Simulation summary

[DFT (r2SCAN)] Sm2MoO6 (space group C2/c): ΔE(VB1–VB2) = 0.28 eV
[DFT (r2SCAN)] cubic CrAsSe (space group P2₁3, no. 198), at a temperature of 300 K: ω at 50% κ_ph accumulation = 66 cm-1, ω at 90% κ_ph accumulation = 126 cm-1
[DFT (r2SCAN)] orthorhombic ThPN₃ (space group Cmcm, no. 63): cell volume per atom = 14 Å^3/atom
[DFT (r2SCAN)] amorphous Fe68B23Cr9 (remark: a learned potential made the glass): mass per unit volume = 7.18 g/cm³
[r2SCAN+rVV10 with HSE06 band edges] monoclinic Cs₃Tb₂DyS₆ (space group C2/m, no. 12), Mg substitutional on Tb, under the most favorable growth conditions for the defect: defect formation energy E^f for a mid-gap Fermi level = 0.68 eV
[r2SCAN+U] triclinic CuCo₂(AsO₄)₂ (space group P-1, no. 2) (remark: without LO-TO splitting): highest optical phonon frequency at Γ = 863 cm-1
[DFT (r2SCAN)] hexagonal NaNbS₂ (space group P6₃/mmc, no. 194), (10-10)-oriented surface, top layer half a layer of NaNb, then S, from the bulk band edges: surface electron affinity (EA) = 2.3 eV
[DFT (r2SCAN)] rhombohedral Ti₃IrTe₆ (space group R-3, no. 148): Ir 5d electron count per atom (filled states) = 8.2, Ir 5d-band center vs. E_F (occupied states) = -3.21 eV, Ti 3d electron count per atom (filled states) = 2.9, Ti 3d-band center vs. E_F (occupied states) = -2.18 eV, Te 5s electron count per atom (filled states) = 1.8, Te 5s-band center vs. E_F (occupied states) = -11.89 eV